Simulation summary

Mg6NiBi2 in P-62m, #189
functional: r2SCAN meta-GGA
reflection dip wavelength λ_dip: 490 nm
reflectance R(λ_dip): 60 %

TiIrAl in P-62m, #189
functional: r2SCAN meta-GGA
reflection dip wavelength λ_dip: 600 nm
reflectance R(λ_dip): 54 %

La2CoZnSb in P4/mmm, #123
functional: r²SCAN+rVV10
reflection dip wavelength λ_dip: 510 nm
reflectance R(λ_dip): 44 %

Ba2NiC2 in P-3m1, #164
functional: r2SCAN meta-GGA
reflection dip wavelength λ_dip: 690 nm
reflectance R(λ_dip): 33 %

Zr4C3As in P63/mmc, #194
functional: r2SCAN meta-GGA
reflection dip wavelength λ_dip: 640 nm
reflectance R(λ_dip): 39 %

MgScTa2N4 in P2/m
functional: r2SCAN meta-GGA
reflection dip wavelength λ_dip: 390 nm
reflectance R(λ_dip): 21 %

Ca2ZnIn in P4/mmm
functional: r2SCAN meta-GGA
reflection dip wavelength λ_dip: 550 nm
reflectance R(λ_dip): 51 %

Ca2Cu4GeSb3 in P-4m2, #115
functional: r2SCAN meta-GGA
reflection dip wavelength λ_dip: 600 nm
reflectance R(λ_dip): 39 %

ScRu2Ga in P4/mmm, #123
functional: r2SCAN meta-GGA
reflection dip wavelength λ_dip: 560 nm
reflectance R(λ_dip): 42 %

ScMgAl4 in F-43m, #216
functional: r2SCAN meta-GGA
reflection dip wavelength λ_dip: 530 nm
reflectance R(λ_dip): 58 %

lanthanum monotelluride in P63/mmc, #194
functional: r²SCAN+rVV10
reflection dip wavelength λ_dip: 600 nm
reflectance R(λ_dip): 15 %

Lu5Si3C in P63/mcm, #193
functional: r2SCAN meta-GGA
reflection dip wavelength λ_dip: 620 nm
reflectance R(λ_dip): 42 %

K8SrTe6 in I-42m, #121
functional: r²SCAN+rVV10
reflection dip wavelength λ_dip: 600 nm
reflectance R(λ_dip): 9 %

Ba2SrAg2 in P4/mbm
functional: r2SCAN meta-GGA
reflection dip wavelength λ_dip: 480 nm
reflectance R(λ_dip): 42 %

Ca2Cu3In in Fmmm, #69
functional: r2SCAN meta-GGA
reflection dip wavelength λ_dip: 550 nm
reflectance R(λ_dip): 62 %

ScHfNiIr in F-43m
functional: r2SCAN meta-GGA
reflection dip wavelength λ_dip: 430 nm
reflectance R(λ_dip): 33 %